{"formula": "CuCrAs2S6", "sg": "P-31c, No. 163", "xc": "r2SCAN+rVV10", "unit cell volume [Å³]": 399.2, "number of formula units Z": 2, "volume per atom [Å³]": 19.96}
{"formula": "LaYGaAl", "sg": "Amm2", "xc": "SCAN", "volume of the conventional unit cell (Z = 2) [Å³]": 213.1, "volume per atom [Å³]": 26.64}
{"formula": "ZnSbP", "sg": "I212121", "xc": "MACE-MPA-0 (machine-learned potential)", "cell volume V (12 atoms) [Å³]": 283.1}
{"formula": "Cs2K2Au2O", "sg": "I4/mmm, No. 139", "xc": "r2SCAN", "unit-cell volume (14 atoms) [Å³]": 501.1}
{"formula": "La3Mn4AmO12", "sg": "Pm, No. 6", "xc": "r2SCAN+U", "unit cell volume [Å³]": 241.8, "number of atoms in the cell": 20}
{"formula": "Pt3Au2", "sg": "R-3m, No. 166", "xc": "BEEF-vdW", "unit cell volume (hexagonal axes, 15 atoms) [Å³]": 253.5}
{"formula": "W2V4C5Si", "sg": "P3m1, No. 156", "xc": "PET-OMat-S (machine-learned potential)", "unit-cell volume (Z = 1) [Å³]": 124.9}
{"formula": "La4Pt4MgCd", "sg": "C2/m, No. 12", "xc": "r2SCAN", "cell volume [Å³]": 480.0, "number of formula units Z": 2}
{"formula": "thallium(I) chloride", "sg": "Cmcm, No. 63", "xc": "optB86b-vdW", "unit-cell volume [Å³]": 240.1, "number of atoms in the cell": 8}
{"formula": "NiCdIn8", "sg": "C222, No. 21", "xc": "revPBE", "unit-cell volume (Z = 2) [Å³]": 529.7}
{"formula": "Pb3CdS4", "sg": "Pmn21, No. 31", "xc": "HSE06", "unit cell volume [Å³]": 409.0, "number of formula units Z": 2}
{"formula": "cubic Hf3N4", "sg": "I-43d", "xc": "HSE06", "volume of the unit cell (28 atoms) [Å³]": 300.4}
{"formula": "AcScMgGe2", "sg": "I-4m2, No. 119", "xc": "r2SCAN", "unit-cell volume [Å³]": 241.2, "number of atoms in the cell": 10}
{"formula": "tetragonal perovskite SZO", "xc": "PBEsol", "unit cell volume [Å³]": 273.3, "number of formula units Z": 4}
{"formula": "In4Ga4Al4P11N", "sg": "Fmm2", "xc": "r2SCAN", "unit cell volume (Z = 4) [Å³]": 2012}
{"formula": "SnZn3Se4", "sg": "R3m, No. 160", "xc": "CAM-B3LYP", "unit cell volume (hexagonal axes, 24 atoms) [Å³]": 635.0, "volume per atom [Å³]": 26.46}
{"formula": "palladium ditelluride", "sg": "Pa-3, No. 205", "xc": "PBEsol", "cell volume V [Å³]": 287.1, "number of formula units Z": 4, "volume per atom [Å³]": 23.93}
{"formula": "Ge4SiC3", "sg": "Pmm2, No. 25", "xc": "PET-OMat-S (machine-learned potential)", "unit cell volume [Å³]": 116.9, "number of atoms in the cell": 8}
{"formula": "ScPaS4", "sg": "R-3m", "xc": "r2SCANh", "unit-cell volume (hexagonal axes) [Å³]": 384.5, "number of formula units Z": 3}
{"formula": "Ti3Co3Ni2Al2", "sg": "C2/m", "xc": "PET-OMat-S (machine-learned potential)", "unit cell volume (20 atoms) [Å³]": 255.1}
{"formula": "CsCl-type LaMg", "xc": "r2SCAN", "unit cell volume (2 atoms) [Å³]": 62.90}
{"formula": "ZnSnVF6", "sg": "P-31c, No. 163", "xc": "r2SCAN+U", "volume of the conventional unit cell [Å³]": 257.9, "number of formula units Z": 2}
{"formula": "Li2SbNbO6", "sg": "R-3, No. 148", "xc": "PBE", "unit-cell volume (hexagonal axes) [Å³]": 331.3, "number of atoms in the cell": 30}
{"formula": "Sn2SeTe", "sg": "Pmn21, No. 31", "xc": "rev-vdW-DF2", "unit cell volume (8 atoms) [Å³]": 239.3}